{"compound": "NbW2MoB4", "space_group": "Amm2", "system": "C substituting for B (site 1 of 3), 1 in 12", "method": "r2SCAN", "substitution energy E_sub [eV]": 2.42}